{"compound": "FeF2", "space_group": "Pbcn", "method": "r2SCAN+U", "mean atomic spin moment of iron including its induced spin density [μB]": 4}
{"compound": "VRbOF3", "space_group": "#55", "method": "r2SCAN+U", "mean atomic spin moment of vanadium including its induced spin density [μB]": 1}
{"compound": "Cr2CaF12", "space_group": "#2", "method": "r2SCAN+U+rVV10", "mean atomic spin moment of chromium including its induced spin density [μB]": 1}
{"compound": "sarrabusite (Pb5CuSe4O12Cl4)", "method": "r2SCAN+U", "mean atomic spin moment of copper including its induced spin density [μB]": 1}
{"compound": "OsRb2Cs3O6", "space_group": "#12", "method": "r²SCAN", "mean atomic spin moment of osmium including its induced spin density [μB]": 0.99}
{"compound": "Fe2Na14O9", "space_group": "#2", "method": "r2SCAN+U", "mean atomic spin moment of iron including its induced spin density [μB]": 4}
{"compound": "VTiSrO5", "space_group": "#15", "method": "r2SCAN+U", "mean atomic spin moment of vanadium including its induced spin density [μB]": 1}
{"compound": "MoSnMnO6", "space_group": "#102", "method": "r2SCAN+U", "mean atomic spin moment of manganese including its induced spin density [μB]": 4, "mean atomic spin moment of molybdenum including its induced spin density [μB]": 1}
{"compound": "CoCuTeO6", "space_group": "#7", "method": "r2SCAN+U", "mean atomic spin moment of copper including its induced spin density [μB]": 2}
{"compound": "MnLaSi2", "space_group": "#62", "method": "r²SCAN", "mean atomic spin moment of manganese including its induced spin density [μB]": 3.4}
{"compound": "Mg2AgK3F9", "space_group": "#12", "method": "r²SCAN", "mean atomic spin moment of silver including its induced spin density [μB]": 1}
{"compound": "LTT NiNd2O4", "method": "r²SCAN", "mean atomic spin moment of nickel including its induced spin density [μB]": 1.83}
{"compound": "IrBiY2O8", "space_group": "#65", "method": "r²SCAN", "mean atomic spin moment of iridium including its induced spin density [μB]": 2}
{"compound": "Zn4TiSc3", "space_group": "#123", "method": "r²SCAN", "mean atomic spin moment of titanium including its induced spin density [μB]": 1.22}
{"compound": "ReRaF6", "space_group": "#166", "method": "r²SCAN", "mean atomic spin moment of rhenium including its induced spin density [μB]": 3}
{"compound": "CsLiMnS2", "space_group": "I-4m2", "method": "r²SCAN", "mean atomic spin moment of manganese including its induced spin density [μB]": 4.84}